Formula, Space group, Functional, Result
Ta5NbC6, No. 12, PBEsol, volume of the unit cell 262.8 Å³; number of atoms in the cell 24; volume per atom 10.95 Å³
LaAlH6, No. 166, PET-OMAD-S (machine-learned potential), unit cell volume (hexagonal axes) 228.2 Å³; number of formula units Z 3; volume per atom 9.509 Å³
Ta3MoW2B6, No. 5, PBEsol, volume of the conventional unit cell (24 atoms) 255.4 Å³
ZrTiO4, No. 65, PBE, unit cell volume (12 atoms) 142.3 Å³
Cd(HF2)2, No. 70, r2SCAN, volume of the unit cell (56 atoms) 572.3 Å³; volume per atom 10.22 Å³
hexagonal YAlO3, P63/mmc, HSE06, cell volume (10 atoms) 117.0 Å³
RbKPdO2, No. 44, r2SCAN+rVV10, volume of the conventional unit cell 167.0 Å³; number of formula units Z 2
In2AlP2As, No. 156, PET-OMat-S (machine-learned potential), cell volume 152.6 Å³; number of atoms in the cell 6; volume per atom 25.43 Å³
NaCuH2S2, No. 6, PBEsol, cell volume V 93.83 Å³; number of formula units Z 1; volume per atom 15.64 Å³
PtIn4, No. 221, r2SCAN, unit cell volume 138.9 Å³; number of atoms in the cell 5
rutile HfO2, -, r2SCAN, volume of the unit cell (Z = 2) 74.37 Å³; volume per atom 12.39 Å³
PbGe3, No. 160, PBE, "cell volume (hexagonal axes, Z = 3) 344.7 Å³"